## Mo2 Pd1 Ti3 [No. 123]
r2SCAN results
C11: 241 GPa
C12: 154 GPa
C13: 128 GPa
C33: 276 GPa
C44: 15.3 GPa
C66: 36.7 GPa

## HfTiMo2N4 [P2/m]
r2SCAN results
E_form: -1.1 eV atom⁻¹

## Cu1 P2 Sn1 [No. 122]
r2SCAN results
E_form: -0.1 eV atom⁻¹

## Al1 Cu4 [No. 11]
r2SCAN results
bulk resistivity times mean free path along the axis where the product is largest: 11.8 ×10⁻¹⁶ Ω m²

## Mn3Pd2Pt3 [Cmmm]
r2SCAN results
net magnetization: 0.5 μB/atom

## B3 Ga4 P7 [No. 44], at the lattice parameters of Al4B3P7
PBEsol results
hole eff. mass (directional harmonic avg.): 0.251 m0

## AuIn5Te8 [C2]
r2SCAN+rVV10 results
maximum phonon frequency: 188 1/cm
frequency of the uppermost LO branch as q → 0: 188 1/cm
mean phonon frequency: 103 1/cm
Debye temperature θ_D from the average phonon frequency: 198 K
maximum phonon gap width Δω_max: 16 1/cm
ZPE: 19.2 meV/atom

## K1 O12 Th2 V3 [No. 15]
r2SCAN results
minimum vanadium–oxygen bond distance d_min: 1.69 angstrom
minimum thorium–oxygen bond distance d_min: 2.36 angstrom
minimum potassium–oxygen bond distance d_min: 2.79 angstrom

## amorphous Si-Ge-Zr-O (cation ratio Si:Ge:Zr = 58:30:12)
r2SCAN+rVV10 results
remark: a learned potential made the glass; the cells have voids
glass-limit thermal conductivity at 300 K from Cahill's formula: 0.85 W m⁻¹ K⁻¹
κ_min (Cahill-Pohl, high-T limit): 0.94 W m⁻¹ K⁻¹
v_L: 4.78 km/s
shear wave speed: 2.77 km/s

## Be1 Te2 Zn1 [No. 31], Be-site vacancy (V(Be))
r2SCAN+rVV10 with HSE06 band edges results
remark: further charges may be stable
unpaired-electron count n_unp at a net charge of -1: 1
unpaired-electron count n_unp at a net charge of -2: 0.00

## Ca1 Cu1 Sc1 Se1 Te2 [No. 63], valence-band holes
r2SCAN+SOC results
remark: The undoped crystal's own electrons and holes change the coefficient by 10 μV/K or more up to 10¹⁸ per cm³ at 600 K and up to 10¹⁹ at 900 K, and the second set's often at heavier doping and lower temperature too. Those values hang on the gap, and on giving electrons and holes the same relaxation time. r2SCAN usually makes a gap too narrow. HSE06 gives these bands a gap of 0.84 eV
thermopower S with 1e+18 carriers/cm³ at 300 K: 379 μV K⁻¹
thermopower S with 1e+19 carriers/cm³ at 300 K: 198 μV K⁻¹
thermopower S with 1e+20 carriers/cm³ at 300 K: 88 μV K⁻¹
thermopower S with 1e+21 carriers/cm³ at 300 K: 28 μV K⁻¹

## Al3 Bi5 Cl12 [No. 167]
r2SCAN+rVV10 results
EFG tensor eigenvalue V_zz for Al: 0.73 ×10²¹ V/m²
aluminum electric field gradient (EFG) asymmetry parameter: 0.66
magnitude of C_Q(Al): 2.60 MHz
highest zero-field quadrupole resonance frequency of the Al nuclei: 0.729 MHz

## Co1 Ga2 Se4 [No. 82]
r2SCAN results
Néel transition temperature: 19 K
mean-field transition temperature T_MF: 41 K
paramagnetic Curie–Weiss temperature: -65 K

## Mg3Mo2Al18 [Fd-3m]
r2SCAN results
maximum phonon frequency: 423 1/cm
mean phonon frequency: 233 1/cm
Debye temperature θ_D from the average phonon frequency: 446 K
maximum phonon gap width Δω_max: 17 1/cm
ZPE: 43.2 meV/atom
constant-volume specific heat (Cv, 298 K): 0.682 J g⁻¹ K⁻¹

## R-3m PdCoO2(0001) on Fm-3m VH2(111), fit 2
r2SCAN+rVV10 results
separation work: 3.93 J m-2
shortest nearest-neighbor distance across the interface: 1.69 angstrom
Φ(film) − Φ(substrate): -0.0875 eV

## Ge0.933Zn0.067Te [R3m], random alloy
r2SCAN+rVV10 results
E_form: -0.1 eV atom⁻¹

## Nb5 O17 Sr5 [No. 58], (100) slab, terminated by 3 O (out of 5 O), with 2 O (out of 5 O), O, Sr, Nb, Sr3Nb3O5, Nb, Sr, O and 5 O beneath
r2SCAN results
average surface stress (f_xx + f_yy)/2 (positive in tension): 3.0 N/m

## Ba1 O6 Te1 Zr1 [No. 163], valence-band holes
HSE06+SOC results
maximum S²σ/τ at 300 K: 11 ×10¹⁰ W/(m K² s)
maximum S²σ/τ at 600 K: 12 ×10¹⁰ W/(m K² s)
maximum S²σ/τ at 900 K: 12 ×10¹⁰ W/(m K² s)

## Ba1 Mn2 O5 Sr1 [No. 123]
r2SCAN+U results
mean atoms-in-molecules (AIM) charge on Ba: 1.56 e
mean atoms-in-molecules (AIM) charge on Sr: 1.58 e
mean atoms-in-molecules (AIM) charge on Mn: 1.73 e
mean atoms-in-molecules (AIM) charge on O: -1.32 e

## Be2 Cd2 Hg1 Te5 [No. 160]
PBEsol results
remark: doubtful
lattice thermal conductivity (κ_xx + κ_yy + κ_zz)/3 at 300 K: 1.222 W m⁻¹ K⁻¹
κ_lat ⊥ c at 300 K: 1.591 W m⁻¹ K⁻¹
c-axis lattice thermal conductivity at 300 K: 0.485 W m⁻¹ K⁻¹
Tr(κ_L)/3 at 300 K with zero isotopic mass variance: 1.245 W m⁻¹ K⁻¹

## Lu(OH)2Cl [P21/m], holes
r2SCAN+SOC results
thermopower S with 1e+18 carriers/cm³ at 600 K: 704 μV K⁻¹
thermopower S with 1e+19 carriers/cm³ at 600 K: 506 μV K⁻¹
thermopower S with 1e+20 carriers/cm³ at 600 K: 312 μV K⁻¹
thermopower S with 1e+21 carriers/cm³ at 600 K: 145 μV K⁻¹

## B2 Cr1 Ga1 O6 [No. 148], (01-12) slab, terminated by half a plane of B2O2, with 2 O beneath, from the bulk band edges
r2SCAN+U results
surface ionization potential: 8.2 eV

## Pt1 Ru5 [No. 38]
r2SCAN results
occupation n_4d per Ru atom: 7.1
band center ε_4d − E_F of occupied Ru states: -3.32 eV
occupation n_5d per Pt atom: 8.8
band center ε_5d − E_F of occupied Pt states: -4.55 eV

## zinc-blende GaSb, Te–Si defect pair (Te(Sb)–Si(Sb))
HSE06 results
binding energy (positive if bound) for Si(Sb)⁻ + Te(Sb)⁺ → (Si(Sb)–Te(Sb))⁰: 0.23 eV